Computed values

vanadium(III) oxyfluoride (No. 14) was studied in r²SCAN+U, where its volume of the conventional unit cell (12 atoms) equals 132.4 Å³.

LuAc2ScO6 (P21/c) was studied in HSE, where its volume of the conventional unit cell equals 292.0 Å³ and its number of formula units Z equals 2.

Within MACE-MPA-0 (machine-learned potential), zinc metavanadate (No. 38) is found to have a volume of the conventional unit cell of 285.0 Å³ and a number of formula units Z of 2.

HfTiC2 (No. 166) was studied in PET-OMat-S (machine-learned potential), where its volume of the conventional unit cell (hexagonal axes) equals 136.7 Å³, its number of formula units Z equals 3 and its volume per atom equals 11.39 Å³.